DFT results

Formula	Space group	Functional	Conventional cell volume [Å³]	Number of atoms in the cell
TiAl12	Im-3	PET-OMat-S (machine-learned potential)	445.5	26